Ti2MoGe6 [C222], constrained to the V2MoGe6 lattice
functional: PBEsol
ΘD (elastic): 543.5 K

K2Pb2Ge2O7 [P-3]
functional: r2SCAN
electric field gradient Vzz at K: 0.43 ×10²¹ V/m²
K quadrupolar asymmetry parameter ηQ: 0.00
K quadrupolar coupling constant CQ (absolute value): 0.626 MHz
highest zero-field quadrupole resonance frequency of the K nuclei: 0.313 MHz
electric field gradient Vzz at Pb: -37.7 ×10²¹ V/m²
Pb quadrupolar asymmetry parameter ηQ: 0.00

Ta4CoP(100) surface [P4/mcc], P termination above Ta and, on the other side, Ta termination above Ta and Co
functional: r2SCAN
mean E_surf: 2.72 J m⁻²
mean tensile surface stress averaged over in-plane directions: 2.4 N/m

Sc2RuAl [Fm-3m]
functional: r2SCAN
cell volume per atom: 18 Å3/atom

LiSrSb [Pnma], at 600 K
functional: r²SCAN+rVV10
frequency ω at which the normalized cumulative κL reaches 50%: 55 cm^-1
frequency ω at which the normalized cumulative κL reaches 90%: 92 cm^-1

Y6SiAs2S3 [C2/m]
functional: r2SCAN
CIE 1976 lightness: 59
CIELAB a* (+ red, − green): 2
b* coordinate in CIELAB colour space: -3
C*: 3

Li7TaO6 [R3], -1.5% biaxial strain in the (11-20) plane
functional: HSE06+BSE
binding energy of the first direct exciton: 1.878 eV
E_opt (first bright exciton): 4.852 eV
refractive index at λ = 589 nm from the Bethe–Salpeter equation: 1.953

Fe3Ir [P4/mmm], under biaxial strain of +3.6% in the (001) plane
functional: PBEsol
unit-cell parameter a: 4.271 Å
unit cell dimension c: 2.760 Å
ρ_calc: 11.86 g cm⁻³
average distance from each atom to its closest neighbor: 2.543 Å
minimum first-shell coordination distance d_min of Fe: 2.543 Å
maximum first-shell bond length around iron: 2.543 Å

AgAlTeS [I2_12_12_1], electron carriers
functional: HSE06+SOC
Seebeck coefficient (1e+18 cm⁻³ doping, 900 K): -450 uV/K
Seebeck coefficient (1e+19 cm⁻³ doping, 900 K): -257 uV/K
Seebeck coefficient (1e+20 cm⁻³ doping, 900 K): -100 uV/K

olivine-type Mg2SiS4, electron carriers
functional: r²SCAN+SOC
Seebeck coefficient (1e+18 cm⁻³ doping, 900 K): -580 uV/K
Seebeck coefficient (1e+19 cm⁻³ doping, 900 K): -384 uV/K
Seebeck coefficient (1e+20 cm⁻³ doping, 900 K): -205 uV/K
Seebeck coefficient (1e+21 cm⁻³ doping, 900 K): -90 uV/K

AuTeI [P2_1/c]
functional: r²SCAN+rVV10 shifted to the HSE06 gap
refractive index at 589 nm at 32° to the c axis: 4.18
RI at 589 nm (along b): 4.47
principal refractive index at 589 nm (16° from a): 4.98

Ca4MgAg3 [P4/mmm]
functional: r2SCAN
intensity reflection coefficient at 450 nm: 47 %
intensity reflection coefficient at 550 nm: 60 %
intensity reflection coefficient at 633 nm: 63 %
intensity reflection coefficient at 650 nm: 64 %

PdAg6Au [P4/mmm]
functional: r2SCAN
formation enthalpy: -0.1 eV per atom

InGeS3 [P-31m]
functional: r²SCAN+SOC
thermopower S (undoped, a direction, 900 K): -655 uV/K
intrinsic Seebeck coefficient along the c axis at 900 K: -313 uV/K

La4CuAl [P4/mmm]
functional: PBEsol
bulk modulus B: 34 GPa

La6RuBi2 [P-62m]
functional: r²SCAN+rVV10
intraband plasma frequency: 1.70 eV
r.m.s. Fermi speed: 2.17 ×10⁵ m/s
bulk resistivity × electron mean free path: 40.6 ×10⁻¹⁶ Ω m²
minimum plasma energy ħω_p: 1.53 eV
plasma frequency along the direction where it is highest: 2.00 eV
product of resistivity and electron mean free path along the most favourable axis: 30.5 ×10⁻¹⁶ Ω m²